DFT results

Ir2Cu2Al3 (I4mm) was studied in HSE06, where its ΔE_f equals -0.64 eV per atom.
Within r²SCAN, Zr8Pt3Ag (P4/mmm, No. 123) is found to have a ΔE_f of -0.60 eV per atom.
Within LDA, BaSm2ZnO5 (Pnma, No. 62) is found to have a ΔE_f of -3.15 eV per atom.
Within r2SCAN+rVV10, Tl2BeSiTe4 (I-42m) is found to have a ΔE_f of -0.30 eV per atom.
K2InBiI6 (R3) was studied in mBEEF (remark: doubtful: it includes the strain energy of another functional's geometry), where its ΔE_f equals -1.06 eV per atom.
LaZnSi (P-6m2, No. 187) was studied in LDA, where its ΔE_f equals -0.65 eV per atom.
C30H34P2S2 (P1, No. 1) was studied in r2SCAN+rVV10, where its ΔE_f equals -0.05 eV per atom.
NbCoNiCu (Pmmm) was studied in LDA, where its ΔE_f equals -0.04 eV per atom.